Simulation summary

* CaGa2O(BO3)2 (R32, No. 155): r2SCAN meta-GGA max. electronic part of the linear EO coefficient r 1.07 pm/V